Computed values

crystal	space group	theory	result
Cu₂BaSe₂	#70	r²SCAN	B/G 3.21; longitudinal wave velocity 3.73 km/s; vt 1.75 km/s; mean sound velocity vm 1.97 km/s; θD 207 K; κL,min 0.50 W/(m·K)
LuSiO	#166	r²SCAN	cell volume per atom 16.3 A^3/atom